crystal; space group; functional; RI (long-wavelength limit); ε_∞; index of refraction at 589 nm; birefringence Δn at long wavelengths; optical birefringence at 589 nm; threshold energy for direct absorption of 1 per micrometer [eV]
hexagonal Ba5Ru2O10; P6_3/mmc, no. 194; r²SCAN shifted to the HSE06 gap; 2.24; 5.00; 2.41; 0.138; 0.224; 2.49